* amorphous nickel-zirconium (81 at.% Ni and 19 at.% Zr): DFT (r2SCAN) (remark: a learned potential made the glass) dens. 8.58 g/cm^3
* BaGe₂ (P6/mmm, No. 191): SOGGA11 N(E) within ~0.2 eV of EF 0.563 states/eV per atom, Hill shear modulus 9.88 GPa, Young's modulus E in the Hill approximation 27.02 GPa, C11 51.09 GPa, C12 48.20 GPa, C13 13.36 GPa
* Sn5O2(PO4)2 (P-1): DFT (r2SCAN) Froehlich coupling parameter of the electron polaron 3.24, electron polaron binding energy 154 meV, dimensionless Fröhlich hole–phonon coupling constant 3.80, hole polaron binding energy 185 meV, effective longitudinal optical phonon frequency 46 meV
* Ti₁₂CuAl₃ (P4/mmm, No. 123): DFT (r2SCAN) principal EFG component Vzz at the Cu site 0.35 ×10²¹ V/m², asymmetry parameter η of the Cu EFG tensor 0.44, size of the Cu NMR quadrupolar coupling CQ 1.88 MHz, highest ν_NQR(Cu) 0.969 MHz
* ZrTiO₄ (P2/c, No. 13), Ti-on-Zr antisite defect: r2SCAN with HSE06 band edges acceptor ionization energy (0/1-) 3.65 eV, (0/1-) defect level below the bottom of the conduction band 1.09 eV
* BaSi₇N₁₀ (Pc, No. 7), Si monovacancy, 2a site at (0.42, 0.03, 0.34): r2SCAN with HSE06 band edges (remark: further charges may be stable) unpaired electron number in the q = -4 state 0.00
* Fr2CdBr2Cl2 (I4/mmm): r2SCAN+rVV10 shifted to the HSE06 gap direct-transition absorption onset at α = 1 × 10⁴ cm⁻¹ 4.32 eV, calculated absorption edge offset above Eg 0.31 eV, direct-transition absorption onset at α = 10 × 10⁴ cm⁻¹ 5.10 eV, direct optical absorption coefficient α at λ = 589 nm 0.00 per μm, η_max of an ideal 0.5 μm thick solar cell (direct transitions only) 0.0 %
* Sr₂SbCl (R3̄m, No. 166): PET-OMat-S (machine-learned potential) (remark: without LO-TO splitting) highest optical phonon frequency at Γ 131 cm-1
* beta-Ga₂O₃, pair made of Cl at the O position and C at the O position: hybrid DFT (HSE06) (remark: C_O–Cl_O(+5) may not be converged; the host may rearrange around C_O–Cl_O(+5)) (5+/1+) defect level above the top of the valence band 1.99 eV, (5+/1+) defect level below the bottom of the conduction band 2.19 eV
* Mg₃₀CdZnO₃₂ (P4/mmm, No. 123), calculated at 300 K: DFT (r2SCAN) upper cut-off frequency enclosing 50% of the integrated spectral thermal conductivity κ(ω) 68 cm-1, upper cut-off frequency enclosing 90% of the integrated spectral thermal conductivity κ(ω) 284 cm-1
* RaCuAmO₂(BO₃) (P4bm, No. 100): r2SCAN+U calculated direct band gap 0.29 eV, calculated energy gap including spin-orbit interaction 0.06 eV
* KCo(HCO₂)₃ (P6₃22, No. 182): r2SCAN+U 2p orbital population per C atom (occupied states) 2.0, carbon 2p band centre (filled states only, valence band top at zero) -6.36 eV, 2p orbital population per O atom (occupied states) 4.8, oxygen 2p band centre (filled states only, valence band top at zero) -3.59 eV
* LiRhPdSi (F4̄3m, No. 216): DFT (r2SCAN) calculated band gap 0.00 eV
* HfZr₂Pt₂ (P4/mbm, No. 127): DFT (r2SCAN) unscreened Drude plasma energy 2.93 eV, smallest principal Drude plasma energy ħω_p 2.35 eV, ħω of the lowest plasmon 14.49 eV, plasmonic figure of merit −ε′/ε″ at 633 nm 0.21, solar absorptance of an opaque sample 40 %, luminous transmittance of a 10 nm thick film 24 %
* BaSr2RhO5 (Immm): DFT (r2SCAN) ΔE_hull 0.0 meV atom⁻¹, cohesion energy 5.19 eV/atom, mass per unit volume 6.06 g/cm^3
* amorphous HfAl2O5, Cu on Hf's site: hybrid DFT (HSE06) (remark: this method missed its lab check; a learned potential made the glass) site-to-site standard deviation of the vertical transition level (-1 → -2) relative to the valence band maximum 0.35 eV, site-to-site standard deviation of the vertical transition level (-2 → -1) relative to the valence band maximum 0.44 eV, site-to-site standard deviation of the vertical transition level (-3 → -2) relative to the valence band maximum 1.03 eV